DFT results

## TiTa2Rh3 (Cmmm)
r2SCAN meta-GGA results
energy above hull: 44 meV/atom
cohesive energy: 6.74 eV/atom
states at Fermi level: 0.79 per eV per atom
unenhanced Sommerfeld coefficient: 11.10 mJ/(mol K²)
density: 12.96 g/cm³
formation energy with spin-orbit coupling: -0.589 eV/atom

## SrAg3Au (I4mm)
r2SCAN meta-GGA results
energy above hull: 60 meV/atom
cohesive energy: 3.05 eV/atom
states at Fermi level: 0.41 per eV per atom
unenhanced Sommerfeld coefficient: 4.80 mJ/(mol K²)
density: 8.83 g/cm³
formation energy with spin-orbit coupling: -0.286 eV/atom

## LuBiCl6 (C2)
r2SCAN+rVV10 results
isochoric heat capacity (50 K): 80.0 J/(mol K)
isochoric heat capacity (100 K): 136.8 J/(mol K)
isochoric heat capacity (200 K): 178.4 J/(mol K)
isochoric heat capacity (298 K): 189.6 J/(mol K)
isochoric heat capacity (600 K): 196.8 J/(mol K)
isochoric heat capacity (1000 K): 198.4 J/(mol K)

## Sr2RhZn3Sn4 (P-4m2)
r2SCAN meta-GGA results
energy above hull: 94 meV/atom
cohesive energy: 3.07 eV/atom
states at Fermi level: 0.45 per eV per atom
unenhanced Sommerfeld coefficient: 10.6 mJ/(mol K²)
density: 6.63 g/cm³
formation energy with spin-orbit coupling: -0.422 eV/atom